Calculated properties

WO2F (C2/c) by r2SCAN+U -> 50 K vibrational entropy 6.0 J/(mol K), 100 K vibrational entropy 22.0 J/(mol K), 200 K vibrational entropy 56.4 J/(mol K), 298 K vibrational entropy 84.4 J/(mol K), 600 K vibrational entropy 144.4 J/(mol K), 1000 K vibrational entropy 192.8 J/(mol K)
olivine LiInGeO4 by DFT-r2SCAN -> 50 K vibrational entropy 7.0 J/(mol K), 100 K vibrational entropy 31.5 J/(mol K), 200 K vibrational entropy 86.1 J/(mol K), 298 K vibrational entropy 133.0 J/(mol K), 600 K vibrational entropy 236.6 J/(mol K), 1000 K vibrational entropy 321.3 J/(mol K)
PtSnS4 (P2/m) by r2SCAN+rVV10 -> 50 K vibrational entropy 14.4 J/(mol K), 100 K vibrational entropy 44.4 J/(mol K), 200 K vibrational entropy 108.6 J/(mol K), 298 K vibrational entropy 159.0 J/(mol K), 600 K vibrational entropy 256.8 J/(mol K), 1000 K vibrational entropy 331.8 J/(mol K)
X2-erbium monosilicate (Er2SiO5) (C2/c) by DFT-r2SCAN -> 50 K vibrational entropy 12.0 J/(mol K), 100 K vibrational entropy 42.4 J/(mol K), 200 K vibrational entropy 103.2 J/(mol K), 298 K vibrational entropy 154.4 J/(mol K), 600 K vibrational entropy 269.6 J/(mol K), 1000 K vibrational entropy 364.8 J/(mol K)
o-dysprosium manganite (DyMnO3) by r2SCAN+U -> 50 K vibrational entropy 6.5 J/(mol K), 100 K vibrational entropy 24.0 J/(mol K), 200 K vibrational entropy 64.5 J/(mol K), 298 K vibrational entropy 99.5 J/(mol K), 600 K vibrational entropy 176.0 J/(mol K), 1000 K vibrational entropy 237.0 J/(mol K)
SrIn2S4 (Cccm) by r2SCAN+rVV10 -> 50 K vibrational entropy 32.2 J/(mol K), 100 K vibrational entropy 86.1 J/(mol K), 200 K vibrational entropy 174.3 J/(mol K), 298 K vibrational entropy 235.9 J/(mol K), 600 K vibrational entropy 352.8 J/(mol K), 1000 K vibrational entropy 441.0 J/(mol K)
Zn4Ta2O9 (P-3c1) by DFT-r2SCAN -> 50 K vibrational entropy 24 J/(mol K), 100 K vibrational entropy 88 J/(mol K), 200 K vibrational entropy 218 J/(mol K), 298 K vibrational entropy 324 J/(mol K), 600 K vibrational entropy 552 J/(mol K), 1000 K vibrational entropy 735 J/(mol K)
Co2PtS4 (Fd-3m) by DFT-r2SCAN -> 50 K vibrational entropy 12.6 J/(mol K), 100 K vibrational entropy 44.1 J/(mol K), 200 K vibrational entropy 115.5 J/(mol K), 298 K vibrational entropy 172.9 J/(mol K), 600 K vibrational entropy 285.6 J/(mol K), 1000 K vibrational entropy 373.1 J/(mol K)
InAlS2 (C2/m) by r2SCAN+rVV10 -> 50 K vibrational entropy 25.6 J/(mol K), 100 K vibrational entropy 56.0 J/(mol K), 200 K vibrational entropy 102.8 J/(mol K), 298 K vibrational entropy 136.4 J/(mol K), 600 K vibrational entropy 201.6 J/(mol K), 1000 K vibrational entropy 251.6 J/(mol K)
KNd2CuS4 (Cmcm) by DFT-r2SCAN -> 50 K vibrational entropy 32.0 J/(mol K), 100 K vibrational entropy 96.8 J/(mol K), 200 K vibrational entropy 203.2 J/(mol K), 298 K vibrational entropy 276.0 J/(mol K), 600 K vibrational entropy 410.4 J/(mol K), 1000 K vibrational entropy 511.2 J/(mol K)
calcium nitride chloride (Ca2NCl) (R-3m) by DFT-r2SCAN -> 50 K vibrational entropy 4.8 J/(mol K), 100 K vibrational entropy 24.8 J/(mol K), 200 K vibrational entropy 68.0 J/(mol K), 298 K vibrational entropy 101.2 J/(mol K), 600 K vibrational entropy 166.4 J/(mol K), 1000 K vibrational entropy 216.4 J/(mol K)
Mg2FeTaO6 (R3) by r2SCAN+U -> 50 K vibrational entropy 6 J/(mol K), 100 K vibrational entropy 30 J/(mol K), 200 K vibrational entropy 99 J/(mol K), 298 K vibrational entropy 165 J/(mol K), 600 K vibrational entropy 313 J/(mol K), 1000 K vibrational entropy 435 J/(mol K)
pyrite-type rhodium disulfide (RhS2) by DFT-r2SCAN -> 50 K vibrational entropy 4.5 J/(mol K), 100 K vibrational entropy 20.4 J/(mol K), 200 K vibrational entropy 54.0 J/(mol K), 298 K vibrational entropy 79.5 J/(mol K), 600 K vibrational entropy 129.0 J/(mol K), 1000 K vibrational entropy 166.5 J/(mol K)
Mg5(BO3)3F (Pnma) by DFT-r2SCAN -> 50 K vibrational entropy 4 J/(mol K), 100 K vibrational entropy 31 J/(mol K), 200 K vibrational entropy 130 J/(mol K), 298 K vibrational entropy 229 J/(mol K), 600 K vibrational entropy 466 J/(mol K), 1000 K vibrational entropy 673 J/(mol K)
GdCrO3 (Pnma) by r2SCAN+U -> 50 K vibrational entropy 5.5 J/(mol K), 100 K vibrational entropy 21.5 J/(mol K), 200 K vibrational entropy 59.5 J/(mol K), 298 K vibrational entropy 94.0 J/(mol K), 600 K vibrational entropy 169.0 J/(mol K), 1000 K vibrational entropy 230.0 J/(mol K)
calcium tellurite (CaTeO3) (P21) by DFT-r2SCAN -> 50 K vibrational entropy 13.0 J/(mol K), 100 K vibrational entropy 39.0 J/(mol K), 200 K vibrational entropy 86.0 J/(mol K), 298 K vibrational entropy 122.5 J/(mol K), 600 K vibrational entropy 198.5 J/(mol K), 1000 K vibrational entropy 259.5 J/(mol K)
K4BaV2S8 (Ibam) by r2SCAN+rVV10 -> 50 K vibrational entropy 75 J/(mol K), 100 K vibrational entropy 204 J/(mol K), 200 K vibrational entropy 396 J/(mol K), 298 K vibrational entropy 526 J/(mol K), 600 K vibrational entropy 774 J/(mol K), 1000 K vibrational entropy 961 J/(mol K)
antipolar orthorhombic hafnium oxide (HfO2) by DFT-r2SCAN -> 50 K vibrational entropy 3.0 J/(mol K), 100 K vibrational entropy 12.9 J/(mol K), 200 K vibrational entropy 35.4 J/(mol K), 298 K vibrational entropy 55.5 J/(mol K), 600 K vibrational entropy 100.2 J/(mol K), 1000 K vibrational entropy 136.5 J/(mol K); vs lab value: HfO2 (monoclinic, P21/c): standard entropy = 59.4 J/(mol K) (298 K)
LaAgSe2 (P21/c) by r2SCAN+rVV10 -> 50 K vibrational entropy 27.6 J/(mol K), 100 K vibrational entropy 72.0 J/(mol K), 200 K vibrational entropy 132.4 J/(mol K), 298 K vibrational entropy 170.4 J/(mol K), 600 K vibrational entropy 239.2 J/(mol K), 1000 K vibrational entropy 290.0 J/(mol K)
adamite (Zn2(AsO4)(OH)) by DFT-r2SCAN -> 50 K vibrational entropy 14.4 J/(mol K), 100 K vibrational entropy 47.7 J/(mol K), 200 K vibrational entropy 115.2 J/(mol K), 298 K vibrational entropy 171.9 J/(mol K), 600 K vibrational entropy 297.9 J/(mol K), 1000 K vibrational entropy 401.4 J/(mol K)
LiBa4CuO4(CO3)2 (I-42m) by DFT-r2SCAN -> 50 K vibrational entropy 43 J/(mol K), 100 K vibrational entropy 139 J/(mol K), 200 K vibrational entropy 304 J/(mol K), 298 K vibrational entropy 428 J/(mol K), 600 K vibrational entropy 686 J/(mol K), 1000 K vibrational entropy 898 J/(mol K)
RuP2O7 (P-1) by DFT-r2SCAN -> 50 K vibrational entropy 8 J/(mol K), 100 K vibrational entropy 32 J/(mol K), 200 K vibrational entropy 90 J/(mol K), 298 K vibrational entropy 144 J/(mol K), 600 K vibrational entropy 274 J/(mol K), 1000 K vibrational entropy 389 J/(mol K)
Ca10V3O12(PO4)3F2 (P-6) by DFT-r2SCAN -> 50 K vibrational entropy 55 J/(mol K), 100 K vibrational entropy 214 J/(mol K), 200 K vibrational entropy 554 J/(mol K), 298 K vibrational entropy 832 J/(mol K), 600 K vibrational entropy 1436 J/(mol K), 1000 K vibrational entropy 1936 J/(mol K)
BaSbO2Cl (Cmcm) by DFT-r2SCAN -> 50 K vibrational entropy 18.5 J/(mol K), 100 K vibrational entropy 53.5 J/(mol K), 200 K vibrational entropy 109.5 J/(mol K), 298 K vibrational entropy 150.0 J/(mol K), 600 K vibrational entropy 230.5 J/(mol K), 1000 K vibrational entropy 293.0 J/(mol K)